{"compound": "SrNi2TeO6", "space_group": "#146", "system": "temp. 300 K", "method": "r²SCAN+U", "a-axis κ_ph within one 100 nm crystallite [W/mK]": 2.9, "b-axis lattice thermal conductivity of a single 100 nm grain [W/mK]": 2.9, "grain-interior phonon thermal conductivity parallel to c at 100 nm grain size [W/mK]": 2.8}
{"compound": "Mg6IrCu5", "space_group": "#65", "method": "r²SCAN", "unscreened plasma frequency [eV]": 6.32, "rms Fermi velocity ⟨v_F²⟩^(1/2) [×10⁵ m/s]": 8.10, "λ × ρ_0 [×10⁻¹⁶ Ω m²]": 10.4, "minimum unscreened plasma frequency [eV]": 6.06, "maximum Drude plasma frequency [eV]": 6.53, "ρλ product along the best axis [×10⁻¹⁶ Ω m²]": 9.94}